DFT results

We ran MACE-MPA-0 (machine-learned potential) on VIr3 (P63/mmc) and found that its unit cell volume (Z = 2) is 112.3 Å³.
We ran r2SCAN+rVV10 on Ni₂SrBa₃ (C2/m) and found that its volume of the unit cell is 999.1 Å³ and its number of formula units Z is 4.
We ran HSE on LuRb₃As₂O₆ (P3̄m1) and found that its conventional cell volume (12 atoms) is 223.7 Å³ and its volume per atom is 18.64 Å³.
When AlFe₂W (Fm3̄m) is calculated with GGA-PBE (remark: not the ground state), the cell volume is 200.3 Å³ and the number of formula units Z is 4.